First-principles data

(01-15)-oriented SrCaBiTaO6 surface (R3) by DFT-r2SCAN => surface energy 1.0 J m⁻²
(113)-oriented MnNi9Ga2 surface (P4/mmm) by DFT-r2SCAN => surface energy 1.9 J m⁻²
(001)-oriented TiS3 surface (P21/m), 2 S termination above Ti by r²SCAN+rVV10 => surface energy 0.2 J m⁻²
(100)-oriented KAuCl2 surface (C2/m), 8.1 Å thick film by DFT-PBEsol => surface energy 0.1 J m⁻²